According to PBE, ScFe2Ga (Fm-3m) has a net magnetic moment of 0.00 μB/formula unit. According to r2SCAN+rVV10, Cs3YBr6 (P21/c) has a net magnetic moment of 0.00 μB/formula unit.